DFT results

SrGeO3 [P-1] by r²SCAN with HSE06 band edges (remark: only lower bounds) => p-type doping limit above the VBM 1.17 eV, EC − EF at the n-type dopability limit 0.59 eV
CdPSb [No. 5] by r²SCAN+rVV10 with HSE06 band edges => p-type doping limit above the VBM 0.04 eV, EC − EF at the n-type dopability limit -0.37 eV